{"formula": "wurtzite-derived Zn2PN3", "xc": "r2SCAN meta-GGA", "number of 3d electrons per zinc atom in filled states": 10, "VBM-referenced center of mass of the occupied Zn 3d partial DOS [eV]": -5.58, "number of 3p electrons per phosphorus atom in filled states": 1.4, "VBM-referenced center of mass of the occupied P 3p partial DOS [eV]": -6.54, "number of 2p electrons per nitrogen atom in filled states": 4.6, "VBM-referenced center of mass of the occupied N 2p partial DOS [eV]": -3.85}
{"formula": "ZrHfCTe", "sg": "P-6m2", "xc": "r2SCAN meta-GGA", "number of 5p electrons per tellurium atom in filled states": 4.4, "Te 5p-band center vs. EF (occupied states) [eV]": -4.31}